First-principles data

crystal  symmetry  functional  remark  result
Ca3YCoHf6Ti5O28  P1  r²SCAN+rVV10  -  volume 11.5 Å³ per atom
trigonal Y2Se  P-3m1  r²SCAN+rVV10  -  mean Bader basin volume (Y) 26.4 Å³; mean Bader basin volume (Se) 30.3 Å³
ZrRu2Zn  P4/mmm  HSE12s  -  theoretical band gap 0.00 eV
1L MoSi2N4/TaSe2  -  r²SCAN+rVV10 with HSE06 band edges  this method failed a lab check: a barrier's change between two contacts, against spectra  electron barrier 1.88 eV; hole barrier 0.497 eV